First-principles data

tetragonal Ba₅Hf₄S₁₃ (I4/mmm, #139) | r²SCAN+rVV10 | shortest Hf–S bond length: 2.48 Å | shortest Ba–S bond length: 3.10 Å